Computed values

Task: estimate the r2SCAN+rVV10 result for Cs2CdI2Cl2 (I4/mmm).
Answer: unit cell volume (14 atoms) 531.2 Å³

Task: estimate the r2SCAN+rVV10 result for CaTe (F-43m).
Answer: unit cell volume 349.6 Å³ and number of formula units Z 4

Q: What does r²SCAN give for La3YO6 (R-3)?
A: The unit cell volume (hexagonal axes) is 1051 Å³ and the number of atoms in the cell is 60.

Task: estimate the HSE result for MgAuZn2 (I4/mmm).
Answer: unit cell volume 128.4 Å³ and number of atoms in the cell 8

Task: estimate the r2SCAN+rVV10 result for Tl4PbCl6 (R-3c).
Answer: unit cell volume (hexagonal axes) 2016 Å³ and number of atoms in the cell 66

Task: estimate the MACE-MPA-0 (machine-learned potential) result for SnSi6C (P-42m).
Answer: unit cell volume 150.1 Å³ and number of formula units Z 1

Task: estimate the r²SCAN result for Cs2Li5Zn2Cl11 (C2).
Answer: unit cell volume 1092 Å³ and number of formula units Z 2

Task: estimate the GGA-PBEsol result for CoNi2Ga (P4/mmm).
Answer: unit cell volume (Z = 1) 44.07 Å³

Task: estimate the r2SCAN+rVV10 result for K4Ag3Cl10 (I4/mmm).
Answer: unit cell volume 891.1 Å³ and number of formula units Z 2

Task: estimate the PET-OMAD-S (machine-learned potential) result for Au5Hg (P3m1).
Answer: unit cell volume (12 atoms) 210.7 Å³ and volume per atom 17.56 Å³

Task: estimate the SevenNet-0 (machine-learned potential) result for MnRu5Si4 (P4/mmm) (remark: not the ground state).
Answer: unit cell volume 126.9 Å³ and number of atoms in the cell 10

Q: What does r2SCAN+D3(BJ) give for V2Te (P4/nmm)?
A: The unit cell volume is 107.0 Å³, the number of atoms in the cell is 6 and the volume per atom is 17.83 Å³.